Calculated properties

crystal & space group & functional & result \\
\hline
monoclinic MnCrNbTe$_4$ & Cm & DFT-r2SCAN & Mn 3d partial density of states at the Fermi level per eV per Mn atom 0.11; Cr 3d partial density of states at the Fermi level per eV per Cr atom 0.21; Nb 4d partial density of states at the Fermi level per eV per Nb atom 0.66; Te 5s partial density of states at the Fermi level per eV per Te atom 0.007; Te 5p partial density of states at the Fermi level per eV per Te atom 0.16 \\
RbOs$_2$O$_6$ beta-pyrochlore & - & DFT-r2SCAN & Os 5d partial density of states at the Fermi level per eV per Os atom 0.58; O 2p partial density of states at the Fermi level per eV per O atom 0.18 \\